Calculated properties

Li$_2$VO$_8$P$_2$ in P2$_1$/c
functional: HSE06
theoretical direct band gap: 4.29 eV